Calculated properties

Calculations on Na<sub>5</sub>CoO<sub>4</sub>F<sub>2</sub> (No. 15) with r2SCAN yield a mass per unit volume of 2.94 g/cm^3, a decomposition energy (negative if stable) of 45 meV atom⁻¹ and a cohesive energy of the solid of 3.82 eV atom⁻¹. With r2SCAN, we obtain for HoAu<sub>3</sub> (No. 12) an elastic shear modulus of 30 GPa and a modulus of elasticity of 82 GPa.